First-principles data

| Formula | Functional | Remark | Result |
|---|---|---|---|
| I4/m Nb21S8(110) on Cmcm V2B3(111) | r²SCAN+rVV10 | - | separation work 4.30 J m⁻²; shortest interatomic distance across the interface 2.18 Å; interfacial contact potential -1.27 eV |
| Cu$_2$ZnSiS$_4$ (010) [Pmn2$_1$] with a Ni$_3$Se$_2$ (01-12) [R32] overlayer | r²SCAN+rVV10 | this method failed a lab check: work of separation | separation work 0.498 J m⁻² |
| AlInAs$_2$ (100) [P-4m2] [zincblende (110)] with a Co$_2$FeAl (110) [Fm-3m] overlayer | r²SCAN+rVV10 | this method failed a lab check: work of separation | separation work 2.39 J m⁻² |
| Fm-3m TiN(100) on Fd-3m TiW(100) [bcc (100)] | r²SCAN+rVV10 | - | separation work 2.46 J m⁻²; shortest interatomic distance across the interface 2.04 Å; interfacial contact potential -1.03 eV |
| TiAlN$_2$ (001) [P4/mmm] [rock salt (100)] with an YCu$_5$ (10-10) [P6/mmm] overlayer | r²SCAN+rVV10 | - | separation work 2.27 J m⁻²; shortest interatomic distance across the interface 2.06 Å; interfacial contact potential 2.67 eV |
| ZrSi$_2$ (021) [Cmcm] with a Pd (100) [Fm-3m] overlayer | r²SCAN+rVV10 | - | separation work 4.26 J m⁻²; shortest interatomic distance across the interface 2.21 Å; interfacial contact potential 0.307 eV |
| PbSb$_2$O$_6$ (11-20) [P-31m] with a Cu$_3$Ge (100) [Pmmn] overlayer | r²SCAN+rVV10 | this method failed a lab check: work of separation | separation work 1.33 J m⁻² |
| Sr$_3$Ti$_2$O$_7$ (001) [I4/mmm] with an InSbS$_3$ (001) [Pnma] overlayer | r²SCAN+rVV10 | - | separation work 0.457 J m⁻²; shortest interatomic distance across the interface 2.02 Å; interface dipole potential 2.80 eV |
| SnO$_2$ (100) [P4$_2$/mnm] with a GaSe (0001) [P-6m2] overlayer | r²SCAN+rVV10 | - | separation work 0.325 J m⁻²; shortest interatomic distance across the interface 3.09 Å; interface dipole potential -0.822 eV |
| TlBiTe$_2$ (0001) [R-3m] with a BaTiO$_3$ (210) [P4mm] overlayer | r²SCAN+rVV10 | - | separation work 0.60 J m⁻²; shortest interatomic distance across the interface 2.40 Å |
| Ge$_2$As$_2$Te$_5$ (0001) [P-3m1] with a Li$_2$Se (111) [Fm-3m] overlayer | r²SCAN+rVV10 | - | separation work 0.326 J m⁻²; shortest interatomic distance across the interface 3.08 Å; interface dipole potential -0.406 eV |
| Sc (0001) on top of Ni$_2$Si (100) (Co2Si structure) | r²SCAN+rVV10 | this method failed its lab check | ideal work of separation (W$_{sep}$) 3.92 J m⁻²; work of adhesion W$_{ad}$ (at most 2γ_metal) 3.00 J m⁻²; wetting angle θ 0 degrees |
| Lu$_2$O$_3$ (100) [Ia-3] with a Nb$_2$Se$_3$ (10-1) [P2$_1$/m] overlayer | r²SCAN+rVV10 | this method failed a lab check: work of separation | separation work 1.15 J m⁻² |
| ZrSiO$_4$ (110) [I4$_1$/amd] with a KBr (100) [Fm-3m] overlayer | r²SCAN+rVV10 | - | separation work 0.30 J m⁻²; shortest interatomic distance across the interface 2.69 Å; interface dipole potential -1.19 eV |
| Fm-3m Au(111) on P-3m1 Sb2Te(0001) | r²SCAN+rVV10 | - | separation work 1.08 J m⁻²; shortest interatomic distance across the interface 2.67 Å; interfacial contact potential 0.964 eV |
| ZnAl$_2$Se$_4$ (100) [I-4] with an Al$_2$O$_3$ (100) [C2/m] overlayer | r²SCAN+rVV10 | - | separation work 0.18 J m⁻²; shortest interatomic distance across the interface 3.06 Å; interface dipole potential 0.14 eV |